Calculated properties

Compound  Symmetry  System  Theory  Remark  Result
IrCo2  C2/m  (001) surface, 17.5 Å film  r²SCAN  doubtful  work function 5.13 eV
cubic Cu(100) grown on rhombohedral LiNbO3(11-20), lattice match 2  -  -  r2SCAN+rVV10  this method failed a lab check: work of separation  work of separation 0.899 J/m²
monoclinic GaRbS2  #15  -  r2SCAN+rVV10  -  calculated band gap 3.18 eV
orthorhombic Al6Au2Pt  #71  -  r²SCAN  -  volume 17.8 Å³/atom
monoclinic PtFe3As8  #10  -  r²SCAN  -  net spin moment (with spin-orbit coupling) 0.19 μB per formula unit
orthorhombic WTiHf4  #38  -  HSE  -  calculated band gap 0.00 eV
FeSbO4  Cmmm  -  r2SCAN+U  -  rms displacement along one axis at 298 K (Fe) 0.062 Å; rms displacement along one axis at 298 K (Sb) 0.052 Å; rms displacement along one axis at 298 K (O) 0.072 Å
hexagonal Zn2IrSr  #194  Au-for-Zn substitution (Au_Zn), 1/16 substitution  HSE  doubtful: the cells may differ in a second way, such as a distortion that only some of them made, so their differences needn't come from the stated change  substitution energy 0.07 eV
tetragonal InTi2ZrC  #123  -  r²SCAN  metallic, and in good metals electrons carry most of the heat  bulk over shear modulus 1.69; longitudinal sound speed 6.44 km/s; transverse sound speed 3.70 km/s; mean sound speed 4.11 km/s; Debye temperature 480 K; minimum lattice thermal conductivity 1.2 W/(m K)
triclinic C10H24Cu2N4O8  #2  at p = 4 GPa  LDA+U  not the ground state; doubtful  mean electron mass 6.06 m_e
WFe2Ir  P4/mmm  -  r²SCAN  -  nearest neighbours (Fe–Ir) 2.62 Å; nearest neighbours (W–Fe) 2.62 Å
dolomite-type SrSnB2O6  -  -  r²SCAN  -  highest phonon frequency 1392 cm-1; highest longitudinal phonon frequency at gamma 1392 cm-1; mean phonon frequency 517 cm-1; Debye temperature of the mean phonon frequency 992 K; widest phonon gap 253 cm-1; zero point energy 96.2 meV/atom
monoclinic Zn3Au5Ca4  #6  -  r²SCAN  metallic, and in good metals electrons carry most of the heat  bulk over shear modulus 3.57; longitudinal sound speed 3.31 km/s; transverse sound speed 1.49 km/s; mean sound speed 1.68 km/s; Debye temperature 180 K; minimum lattice thermal conductivity 0.45 W/(m K)
tetragonal TcLi2F6  #136  -  r²SCAN  -  distance to the next valence band of its spin 0.07 eV
CaZr2S4  Cmcm  -  r²SCAN  -  field gradient Vzz (Ca) 2.81 ×10²¹ V/m²; field gradient's asymmetry (Ca) 0.60; quadrupole coupling size (Ca) 2.77 MHz; highest NQR line (Ca) 0.571 MHz; field gradient Vzz (Zr) -2.54 ×10²¹ V/m²; field gradient's asymmetry (Zr) 0.28
tetragonal double perovskite NbFeSr2O6  -  -  r2SCAN+U and HSE06  -  highest polar longitudinal frequency 761 cm-1
Cu3TaSe2S2  Cmm2  -  r²SCAN  -  hole Frohlich coupling 0.116; hole polaron binding 4.6 meV; hole polaron mass 0.77 m_e; mean longitudinal polar phonon 39 meV
Li2ZnSiTe4  I-42m  (001) surface  r²SCAN  -  surface energy 0.37 J/m2
monoclinic PtGeSe4  #12  n-type conduction  HSE06 with spin–orbit coupling  -  highest power factor over relaxation time (with a coefficient of at least 100 microvolt per K, 300 K) 16 ×10¹⁰ W/(m K² s)
CaCuSF  P4/nmm  S vacancy  DD-RSH-CAM  -  transition level above valence band (+2/+1) 1.05 eV; transition level below conduction band (+2/+1) 2.77 eV; transition level above valence band (+1/0) 1.16 eV; transition level below conduction band (+1/0) 2.66 eV; transition level above valence band (0/-1) 3.54 eV; transition level below conduction band (0/-1) 0.28 eV
tetragonal InZn4Au5  #123  -  r²SCAN  -  unscreened plasma energy of free electrons 8.10 eV; least unscreened plasma energy over polarisations 7.57 eV; lowest plasmon 11.26 eV; plasmonic quality −ε1/ε2 at 633 nm 1.0; sunlight absorbed by an opaque piece 18 %; daylight through a 10 nm film 18 %
rhombohedral VNb2Ta2C5  #160  -  vdW-DF-C09  -  calculated band gap 0.00 eV
tetragonal Ag5Mg4La  #123  -  r²SCAN  metallic, and in good metals electrons carry most of the heat  bulk over shear modulus 2.42; longitudinal sound speed 3.93 km/s; transverse sound speed 2.03 km/s; mean sound speed 2.27 km/s; Debye temperature 250 K; minimum lattice thermal conductivity 0.61 W/(m K)
Ta3Co3C  Fd-3m  (100) surface  r²SCAN  -  surface energy 3.04 J/m2
cubic Rh2MnSi  #225  -  OFR2  -  volume 13.0 Å³/atom
orthorhombic NiVSi  #62  -  r2SCAN with spin–orbit coupling  -  orbital moments (spins along b, Ni) 0.004 μB; orbital moments (spins along a, V) -0.008 μB; orbital moments (spins along a, Ni) 0.001 μB
orthorhombic GaCuSeS  #24  -  r²SCAN  -  highest phonon frequency 354 cm-1; highest longitudinal phonon frequency at gamma 354 cm-1; mean phonon frequency 185 cm-1; Debye temperature of the mean phonon frequency 355 K; widest phonon gap 19 cm-1; zero point energy 34.4 meV/atom
tetragonal Ga2VNb2  #127  -  r²SCAN  -  states at the Fermi level 0.44 per eV per atom
α-quartz GeO2  -  F-vacancy pair (F_O–V_Ge)  PBE0  F_O–v_Ge can rearrange into a lower defect  transition level above valence band (0/-1) 3.41 eV
trigonal PtSrSO6  #149  -  LDA  -  hole mass (harmonic mean over directions) 3.942 m_e
Sr2AlSn3  R3m  -  r2SCAN with the coupling to phonons  -  Sommerfeld coefficient γ in r2SCAN 5.12 mJ/(mol K²)
orthorhombic WLiCs2F6  #59  -  r2SCAN+U  -  mean electron mass 0.50 m_e